At the r²SCAN level, BaLa3Mn4O12 in I4/mmm shows an E_form of -2.9 eV atom⁻¹.
At the SevenNet-0 (machine-learned potential) level, tetragonal PdIn₂Br₄Cl₂ in I4/mmm shows an E_form of -0.6 eV atom⁻¹.
According to r²SCAN+rVV10, ZrS in P4/nmm has an E_form of -1.7 eV atom⁻¹.
At the r²SCAN+rVV10 level, NiCoMoS4 in P4122 shows an E_form of -0.6 eV atom⁻¹.
According to r²SCAN, tetragonal Mg₂Pd₆Cu in P4₂/mnm has an E_form of -0.4 eV atom⁻¹.
According to r²SCAN+rVV10, MgAl38SiSb40 in P-42m has an E_form of -0.2 eV atom⁻¹.
According to WC, trigonal PbHfN₂O₈ in P3̄ (remark: doubtful: it includes the strain energy of another functional's geometry) has an E_form of -1.0 eV atom⁻¹.
According to MACE-MPA-0 (machine-learned potential), orthorhombic W₂VReS₈ in Imm2 (remark: doubtful: it includes the strain energy of another functional's geometry) has an E_form of -0.7 eV atom⁻¹.
At the MS-B86bl level, CoNiCu2 in I-4m2 shows an E_form of 0.1 eV atom⁻¹.
At the PET-OMAD-S (machine-learned potential) level, hexagonal V₂GaSi in P6₃/mmc shows an E_form of 0.0 eV atom⁻¹.
At the r²SCAN level, monoclinic Sr₃CuAg in C2/m shows an E_form of -0.1 eV atom⁻¹.
At the r²SCAN+D3(BJ) level, cubic Cs₂LiSb in F4̄3m shows an E_form of -0.4 eV atom⁻¹.
According to vdW-DF-cx, Ba2CuZn in P63/mmc has an E_form of -0.1 eV atom⁻¹.
According to SevenNet-l3i5 (machine-learned potential), VHf3S7Se in P3m1 (remark: doubtful: it includes the strain energy of another functional's geometry) has an E_form of -1.3 eV atom⁻¹.
According to r²SCAN, orthorhombic TaNiRh in Ama2 has an E_form of -0.4 eV atom⁻¹.
According to r²SCAN, orthorhombic Ho₃Ir₂Ge₃ in Cmcm has an E_form of -1.0 eV atom⁻¹.
At the r²SCAN level, monoclinic Na₂CuAl₃Se₆ in C2/c shows an E_form of -1.1 eV atom⁻¹.
At the r²SCAN level, tetragonal CrFe₂Ru in P4/mmm shows an E_form of 0.1 eV atom⁻¹.
According to r²SCAN, Mg2AgAu4Zn in P4/mmm has an E_form of -0.4 eV atom⁻¹.
According to PBEsol, TiFe2Cd in P4/mmm (remark: doubtful) has an E_form of 0.0 eV atom⁻¹.
According to r²SCAN, tetragonal BeMg₃Se₄ in I4̄2m has an E_form of -1.3 eV atom⁻¹.
At the r²SCAN level, tetragonal Na₂AgPO₄ in I4̄2m shows an E_form of -2.0 eV atom⁻¹.
At the SevenNet-l3i5 (machine-learned potential) level, K3TlIn2I6 in Cm shows an E_form of -1.1 eV atom⁻¹.
At the r²SCAN level, tetragonal Ca₂CoPdN in P4/mmm shows an E_form of -0.7 eV atom⁻¹.